At the SevenNet-l3i5 (machine-learned potential) level, SnGe2Si5 (space group R3m) shows a unit cell volume (hexagonal axes) of 549.3 Å³ and a number of formula units Z of 3. At the r2SCAN level, YMo2N3 (space group Cmcm) shows a unit cell volume (Z = 4) of 302.2 Å³. At the PBEsol level, LaCr2Si2C (space group P4/mmm) shows a volume of the conventional unit cell of 84.72 Å³ and a number of formula units Z of 1. According to MS-B86bl, Fe3Pb (space group P63/mmc) has a cell volume (8 atoms) of 119.4 Å³. At the HSE06 level, KScO2 (space group P63/mmc) shows a unit cell volume (Z = 2) of 109.1 Å³ and a volume per atom of 13.64 Å³. According to PBEsol, BaCuAs2 (space group Cmcm) has a cell volume V of 350.8 Å³ and a number of formula units Z of 4. At the r²SCAN+rVV10 level, Sb16Te3 (space group R-3m) shows a cell volume V (hexagonal axes, 57 atoms) of 1774 Å³. At the PET-OMat-S (machine-learned potential) level, SnCu (space group P6/mmm) shows a cell volume V (6 atoms) of 118.2 Å³. At the r2SCAN level, Ca2Ag5Zn4 (space group Immm) shows a cell volume V (22 atoms) of 436.5 Å³ and a volume per atom of 19.84 Å³. According to r²SCAN+rVV10, C13H16N2O6 (space group P-1) has a volume of the unit cell of 654.2 Å³, a number of formula units Z of 2 and a volume per atom of 8.840 Å³. At the PBEsol level, CsRbAs3 (space group Fmmm) shows a conventional cell volume (Z = 8) of 1473 Å³. At the BEEF-vdW level, Mg4Bi (space group P-3m1) shows a volume of the conventional unit cell of 127.3 Å³, a number of formula units Z of 1 and a volume per atom of 25.45 Å³. According to r²SCAN+U, MgNiO2 (space group C2/m) has a unit-cell volume (Z = 4) of 147.2 Å³. At the r2SCAN level, Nb2RhAu (space group P4/mmm) shows a cell volume of 65.28 Å³, a number of atoms in the cell of 4 and a volume per atom of 16.32 Å³. According to PBEsol, Ga3PAs2 (space group P3m1) has a unit-cell volume (Z = 2) of 261.3 Å³ and a volume per atom of 21.77 Å³. According to HSE06, Zr4CoPd (space group I422) has a unit-cell volume of 229.3 Å³ and a number of formula units Z of 2. According to HSE06, KLuS2 (space group R-3m) has a volume of the conventional unit cell (hexagonal axes) of 299.5 Å³, a number of formula units Z of 3 and a volume per atom of 24.96 Å³. According to r2SCAN, Zr3Co2Pd2Sn3 (space group I-4m2) has a cell volume of 381.8 Å³ and a number of formula units Z of 2. According to GFN1-xTB (tight binding), B6PN5 (space group P31m) has a cell volume V of 82.17 Å³ and a number of formula units Z of 1. At the PBEsol level, TaMoCo6 (space group P4/mmm) shows a unit cell volume (8 atoms) of 90.46 Å³ and a volume per atom of 11.31 Å³. According to r2SCAN, Ca2Ga3Al (space group Cm) has a unit cell volume of 255.4 Å³ and a number of formula units Z of 2. According to PBE, double perovskite Sr2AlTaO6 has a unit cell volume (Z = 4) of 484.4 Å³ and a volume per atom of 12.11 Å³. At the r2SCAN level, Nb2Rh6B (space group P-3m1) shows a unit cell volume (9 atoms) of 124.3 Å³. According to PET-OMAD-S (machine-learned potential), Mg3Zn3S5Te (space group P3m1) has a unit cell volume of 268.1 Å³, a number of formula units Z of 1 and a volume per atom of 22.34 Å³. At the LDA level, Al4PSb3 (space group Amm2) shows a cell volume V of 417.4 Å³, a number of formula units Z of 2 and a volume per atom of 26.09 Å³. At the LDA level, PbCdSn2Se4 (space group Pmmm) shows a unit cell volume of 200.4 Å³ and a number of formula units Z of 1. At the OFR2 level, Pd3Ag2Sn (space group P2/m) shows a unit cell volume (6 atoms) of 97.01 Å³ and a volume per atom of 16.17 Å³. According to MACE-MPA-0 (machine-learned potential), SiSe2 (space group P3121) has a unit cell volume (9 atoms) of 237.0 Å³ and a volume per atom of 26.33 Å³. According to r2SCAN, InGa3O6 (space group R3) has a volume of the unit cell (hexagonal axes) of 311.7 Å³ and a number of atoms in the cell of 30. At the PET-OMAD-S (machine-learned potential) level, delafossite CuLaO2 shows a volume of the conventional unit cell (hexagonal axes, 12 atoms) of 216.1 Å³. According to r2SCAN, monoclinic Nb12O29 has a volume of the unit cell (Z = 2) of 1154 Å³ and a volume per atom of 14.07 Å³. At the MS-B86bl level, NiCo2SiGe (space group P-6m2) shows a volume of the unit cell of 59.94 Å³, a number of formula units Z of 1 and a volume per atom of 11.99 Å³.